Calculations on RbAu3S2 (P-3m1) (at 300 K) with r2SCAN+rVV10 yield a lattice thermal conductivity (k_L) of 0.45 W/(m·K), an isotope-pure lattice thermal conductivity (LTC) of 0.45 W/(m·K), a phonon thermal conductivity κ_ph in grains of size 100 nm of 0.41 W/(m·K), a thermal diffusivity α (lattice only) of 0.30 mm²/s, a volumetric specific heat at constant volume of 1.48 MJ/(m³ K) and a heat-capacity-weighted anharmonic linewidth-to-frequency ratio in percent of 5.2.
With r2SCAN+U, we obtain for MgMn2O4 (I41/a) (at 600 K) a lattice thermal conductivity (k_L) of 7.5 W/(m·K), an isotope-pure lattice thermal conductivity (LTC) of 7.5 W/(m·K), a phonon thermal conductivity κ_ph in grains of size 100 nm of 5.4 W/(m·K), a thermal diffusivity α (lattice only) of 2.1 mm²/s, a volumetric specific heat at constant volume of 3.54 MJ/(m³ K) and a heat-capacity-weighted anharmonic linewidth-to-frequency ratio in percent of 2.8.
Calculations on KLaGeS4 (P21) (at 300 K) with r2SCAN+rVV10 yield a lattice thermal conductivity κ_L in the a direction of 1.0 W/(m·K), a phonon thermal conductivity along b of 0.91 W/(m·K) and a lattice thermal conductivity along [001] of 0.56 W/(m·K).
With r2SCAN+rVV10, we obtain for Ba2P2S6 (P21/c) (at 300 K) a lattice thermal conductivity κ_L in the a direction of 1.4 W/(m·K), a phonon thermal conductivity along b of 1.1 W/(m·K) and a lattice thermal conductivity along [001] of 1.8 W/(m·K).
Calculations on MnSiO3 (P21/c) (at 600 K) with r2SCAN+U yield a lattice thermal conductivity κ_L in the a direction of 2.1 W/(m·K), a phonon thermal conductivity along b of 1.7 W/(m·K) and a lattice thermal conductivity along [001] of 3.5 W/(m·K).
Calculations on LaMnSbO (P4/nmm) (at 600 K) with r2SCAN yield a lattice thermal conductivity (k_L) of 3.0 W/(m·K), an isotope-pure lattice thermal conductivity (LTC) of 3.0 W/(m·K), a phonon thermal conductivity κ_ph in grains of size 100 nm of 2.2 W/(m·K), a thermal diffusivity α (lattice only) of 1.6 mm²/s, a volumetric specific heat at constant volume of 1.87 MJ/(m³ K) and a heat-capacity-weighted anharmonic linewidth-to-frequency ratio in percent of 3.3.
With r2SCAN, we obtain for GdO2 (C2/m) (at 600 K) a lattice thermal conductivity (k_L) of 5.7 W/(m·K), an isotope-pure lattice thermal conductivity (LTC) of 5.7 W/(m·K), a phonon thermal conductivity κ_ph in grains of size 100 nm of 4.1 W/(m·K), a thermal diffusivity α (lattice only) of 1.9 mm²/s, a volumetric specific heat at constant volume of 2.90 MJ/(m³ K) and a heat-capacity-weighted anharmonic linewidth-to-frequency ratio in percent of 4.3.
Calculations on PrY3S6 (P21/m) (at 300 K) with r2SCAN yield a lattice thermal conductivity (k_L) of 3.5 W/(m·K), an isotope-pure lattice thermal conductivity (LTC) of 3.5 W/(m·K), a phonon thermal conductivity κ_ph in grains of size 100 nm of 2.4 W/(m·K), a thermal diffusivity α (lattice only) of 2.2 mm²/s, a volumetric specific heat at constant volume of 1.60 MJ/(m³ K) and a heat-capacity-weighted anharmonic linewidth-to-frequency ratio in percent of 1.5.
Calculations on CoCrS2 (P-4m2) (at 600 K) with r2SCAN+rVV10 (remark: metallic, and in good metals electrons carry most of the heat; the lattice part leaves out scattering by electrons, so may be too high) yield a lattice thermal conductivity κ_L in the a direction of 14 W/(m·K), a phonon thermal conductivity along b of 14 W/(m·K) and a lattice thermal conductivity along [001] of 1.4 W/(m·K).
Calculations on gamma0-Li2ZnSiO4 (at 300 K) with r2SCAN yield a lattice thermal conductivity κ_L in the a direction of 10 W/(m·K), a phonon thermal conductivity along b of 8.6 W/(m·K) and a lattice thermal conductivity along [001] of 10 W/(m·K).
Calculations on Sr2TbCu2GaO7 (Ima2) (at 600 K) with r2SCAN yield a lattice thermal conductivity κ_L in the a direction of 1.4 W/(m·K), a phonon thermal conductivity along b of 2.0 W/(m·K) and a lattice thermal conductivity along [001] of 2.3 W/(m·K).
With r2SCAN+U, we obtain for Sr9Ni7O21 (R-3c) (at 300 K) a lattice thermal conductivity (k_L) of 1.5 W/(m·K), an isotope-pure lattice thermal conductivity (LTC) of 1.5 W/(m·K), a phonon thermal conductivity κ_ph in grains of size 100 nm of 1.3 W/(m·K), a thermal diffusivity α (lattice only) of 0.57 mm²/s, a volumetric specific heat at constant volume of 2.62 MJ/(m³ K) and a heat-capacity-weighted anharmonic linewidth-to-frequency ratio in percent of 7.7.
With r2SCAN, we obtain for τ-MnAl (P4/mmm) (at 600 K) (remark: metallic, and in good metals electrons carry most of the heat; by PBEsol, their part is 52 W/(m K) at 300 K; the lattice part leaves out scattering by electrons, so may be too high) a lattice thermal conductivity (k_L) of 12 W/(m·K), an isotope-pure lattice thermal conductivity (LTC) of 12 W/(m·K), a phonon thermal conductivity κ_ph in grains of size 100 nm of 10 W/(m·K), a thermal diffusivity α (lattice only) of 4.2 mm²/s, a volumetric specific heat at constant volume of 2.89 MJ/(m³ K) and a heat-capacity-weighted anharmonic linewidth-to-frequency ratio in percent of 1.4.
Calculations on Sr3CoN3 (P63/m) (at 300 K) with r2SCAN yield a lattice thermal conductivity (k_L) of 5.6 W/(m·K), an isotope-pure lattice thermal conductivity (LTC) of 5.7 W/(m·K), a phonon thermal conductivity κ_ph in grains of size 100 nm of 3.3 W/(m·K), a thermal diffusivity α (lattice only) of 3.0 mm²/s, a volumetric specific heat at constant volume of 1.87 MJ/(m³ K) and a heat-capacity-weighted anharmonic linewidth-to-frequency ratio in percent of 1.9.
Calculations on KLi6BiO6 (R-3m) (at 600 K) with r2SCAN yield a lattice thermal conductivity (k_L) of 3.5 W/(m·K), an isotope-pure lattice thermal conductivity (LTC) of 3.6 W/(m·K), a phonon thermal conductivity κ_ph in grains of size 100 nm of 3.0 W/(m·K), a thermal diffusivity α (lattice only) of 0.98 mm²/s, a volumetric specific heat at constant volume of 3.60 MJ/(m³ K) and a heat-capacity-weighted anharmonic linewidth-to-frequency ratio in percent of 4.6.
Calculations on TaMnRuSn (F-43m) (at 600 K) with r2SCAN yield a lattice thermal conductivity (k_L) of 9.2 W/(m·K), an isotope-pure lattice thermal conductivity (LTC) of 9.4 W/(m·K), a phonon thermal conductivity κ_ph in grains of size 100 nm of 6.8 W/(m·K), a thermal diffusivity α (lattice only) of 3.4 mm²/s, a volumetric specific heat at constant volume of 2.68 MJ/(m³ K) and a heat-capacity-weighted anharmonic linewidth-to-frequency ratio in percent of 0.91.
With r2SCAN+rVV10, we obtain for Ca2Bi (I4/mmm) (at 600 K) a lattice thermal conductivity κ_L in the a direction of 1.6 W/(m·K), a phonon thermal conductivity along b of 1.6 W/(m·K) and a lattice thermal conductivity along [001] of 1.3 W/(m·K).
Calculations on Bi2NiZrO6 (P21/c) (at 300 K) with r2SCAN+U yield a lattice thermal conductivity κ_L in the a direction of 1.6 W/(m·K), a phonon thermal conductivity along b of 1.6 W/(m·K) and a lattice thermal conductivity along [001] of 1.6 W/(m·K).
Calculations on Ti2O(PO4)2 (C2/m) (at 600 K) with r2SCAN yield a lattice thermal conductivity (k_L) of 2.8 W/(m·K), an isotope-pure lattice thermal conductivity (LTC) of 2.8 W/(m·K), a phonon thermal conductivity κ_ph in grains of size 100 nm of 2.5 W/(m·K), a thermal diffusivity α (lattice only) of 0.90 mm²/s, a volumetric specific heat at constant volume of 3.12 MJ/(m³ K) and a heat-capacity-weighted anharmonic linewidth-to-frequency ratio in percent of 5.0.
With r2SCAN, we obtain for Ba2YbIrO6 (Fm-3m) (at 300 K) a lattice thermal conductivity (k_L) of 7.1 W/(m·K), an isotope-pure lattice thermal conductivity (LTC) of 7.2 W/(m·K), a phonon thermal conductivity κ_ph in grains of size 100 nm of 5.3 W/(m·K), a thermal diffusivity α (lattice only) of 2.9 mm²/s, a volumetric specific heat at constant volume of 2.41 MJ/(m³ K) and a heat-capacity-weighted anharmonic linewidth-to-frequency ratio in percent of 1.4.
Calculations on RaZnAsF (P4/nmm) (at 300 K) with r2SCAN yield a lattice thermal conductivity κ_L in the a direction of 3.9 W/(m·K), a phonon thermal conductivity along b of 3.9 W/(m·K) and a lattice thermal conductivity along [001] of 2.5 W/(m·K).
Calculations on CaCrO(PO4) (C2/c) (at 600 K) with r2SCAN+U yield a lattice thermal conductivity (k_L) of 2.2 W/(m·K), an isotope-pure lattice thermal conductivity (LTC) of 2.2 W/(m·K), a phonon thermal conductivity κ_ph in grains of size 100 nm of 2.1 W/(m·K), a thermal diffusivity α (lattice only) of 0.69 mm²/s, a volumetric specific heat at constant volume of 3.25 MJ/(m³ K) and a heat-capacity-weighted anharmonic linewidth-to-frequency ratio in percent of 6.1.
Calculations on AgIn3P2Te2 (P-4m2) (at 300 K) with r2SCAN+rVV10 yield a lattice thermal conductivity κ_L in the a direction of 2.4 W/(m·K), a phonon thermal conductivity along b of 2.4 W/(m·K) and a lattice thermal conductivity along [001] of 0.95 W/(m·K).
Calculations on CaBe2N2 (I4/mcm) (at 600 K) with r2SCAN yield a lattice thermal conductivity κ_L in the a direction of 10 W/(m·K), a phonon thermal conductivity along b of 10 W/(m·K) and a lattice thermal conductivity along [001] of 3.6 W/(m·K).
With r2SCAN+U, we obtain for KV(SO4)2 (R-3) (at 600 K) a lattice thermal conductivity κ_L in the a direction of 1.8 W/(m·K), a phonon thermal conductivity along b of 1.8 W/(m·K) and a lattice thermal conductivity along [001] of 0.71 W/(m·K).
With r2SCAN, we obtain for Cu2HfTe3 (C2/m) (at 300 K) a lattice thermal conductivity κ_L in the a direction of 2.1 W/(m·K), a phonon thermal conductivity along b of 3.5 W/(m·K) and a lattice thermal conductivity along [001] of 1.6 W/(m·K).
Calculations on Ba3ScRhO6 (R-3c) (at 600 K) with r2SCAN yield a lattice thermal conductivity κ_L in the a direction of 2.3 W/(m·K), a phonon thermal conductivity along b of 2.3 W/(m·K) and a lattice thermal conductivity along [001] of 4.7 W/(m·K).
With r2SCAN, we obtain for SbO(AsO4) (C2/c) (at 300 K) a lattice thermal conductivity (k_L) of 9.5 W/(m·K), an isotope-pure lattice thermal conductivity (LTC) of 9.5 W/(m·K), a phonon thermal conductivity κ_ph in grains of size 100 nm of 5.8 W/(m·K), a thermal diffusivity α (lattice only) of 4.4 mm²/s, a volumetric specific heat at constant volume of 2.18 MJ/(m³ K) and a heat-capacity-weighted anharmonic linewidth-to-frequency ratio in percent of 1.6.
With r2SCAN+U, we obtain for Co(VO)2(PO4)2 (P21/c) (at 300 K) a lattice thermal conductivity (k_L) of 4.5 W/(m·K), an isotope-pure lattice thermal conductivity (LTC) of 4.5 W/(m·K), a phonon thermal conductivity κ_ph in grains of size 100 nm of 3.3 W/(m·K), a thermal diffusivity α (lattice only) of 1.8 mm²/s, a volumetric specific heat at constant volume of 2.44 MJ/(m³ K) and a heat-capacity-weighted anharmonic linewidth-to-frequency ratio in percent of 1.9.
Calculations on orthorhombic BaZn2As2 (at 300 K) with r2SCAN yield a lattice thermal conductivity κ_L in the a direction of 1.7 W/(m·K), a phonon thermal conductivity along b of 2.9 W/(m·K) and a lattice thermal conductivity along [001] of 1.9 W/(m·K).
Calculations on BaBe(PO4)F (Cc) (at 600 K) with r2SCAN yield a lattice thermal conductivity κ_L in the a direction of 1.1 W/(m·K), a phonon thermal conductivity along b of 1.1 W/(m·K) and a lattice thermal conductivity along [001] of 1.6 W/(m·K).
With r2SCAN, we obtain for KZnP (P63/mmc) (at 600 K) a lattice thermal conductivity (k_L) of 2.7 W/(m·K), an isotope-pure lattice thermal conductivity (LTC) of 2.7 W/(m·K), a phonon thermal conductivity κ_ph in grains of size 100 nm of 2.3 W/(m·K), a thermal diffusivity α (lattice only) of 1.6 mm²/s, a volumetric specific heat at constant volume of 1.68 MJ/(m³ K) and a heat-capacity-weighted anharmonic linewidth-to-frequency ratio in percent of 2.6.